Computed values

When Pd5Si3 in Amm2 is calculated with DFT (r2SCAN), the r.m.s. velocity on the Fermi surface is 8.31 10⁵ m/s, the plasma energy along the a direction is 3.76 eV, the plasma frequency along the b axis is 3.93 eV and the plasma frequency along the c axis is 5.61 eV.
We ran BEEF-vdW on an arsenic-on-silicon substitution in CaZn2Si2 in I4/mmm, No. 139 (1 out of 10) and found that its near-Fermi-level density of states (DOS, window half-width ≈ 0.4 eV) is 0.277 states/eV per atom.